Simulation summary

triclinic ordered Hf₀.₅Ti₀.₅O₂ (space group P1̄), oxygen interstitial | r²SCAN with HSE06 band edges | zero-phonon energy for hole capture at a centre of charge -1 2.60 eV | classical barrier for nonradiative hole capture in charge state -1 0.04 eV